At the DFT (r2SCAN) level, Cu7ZnAl4 [P-1] shows a DOS(EF) of 0.18 per eV per atom.

At the DFT (r2SCAN) level, Ga14AlSn [P4/mmm] shows a DOS(EF) of 0.40 per eV per atom.

At the DFT (r2SCAN) level, SrAuZn2Sn [Imm2] shows a DOS(EF) of 0.41 per eV per atom.

According to DFT (r2SCAN), ZrNb6Sn6 [P6/mmm] has a DOS(EF) of 0.39 per eV per atom.

At the DFT (r2SCAN) level, La3PdGe2 [Pnma] shows a DOS(EF) of 0.37 per eV per atom.

At the DFT (r2SCAN) level, YbFe2Ge2 [I4/mmm] shows a DOS(EF) of 0.94 per eV per atom.

At the DFT (r2SCAN) level, Y2PdGa [P21/m] shows a DOS(EF) of 0.62 per eV per atom.

At the DFT (r2SCAN) level, Y2Sc3Sn2 [C2/m] shows a DOS(EF) of 0.62 per eV per atom.

According to DFT (r2SCAN), Pd4In [C2/m] has a DOS(EF) of 0.36 per eV per atom.

At the DFT (r2SCAN) level, CaRu2Sb3 [Cmcm] shows a DOS(EF) of 0.48 per eV per atom.

According to DFT (r2SCAN), Mg2Ir2Al [P4/mbm] has a DOS(EF) of 0.15 per eV per atom.

According to DFT (r2SCAN), La3YPd12 [P4/mmm] has a DOS(EF) of 0.24 per eV per atom.